r2SCAN, with a whole hole predicts that orthorhombic V2Cr4Ga3N3 in Cmcm, No. 63 (element: N, hole: whole) has a X-ray absorption cross section at the first maximum of the nitrogen K edge in the full-core-hole approximation of 2.096 Mb.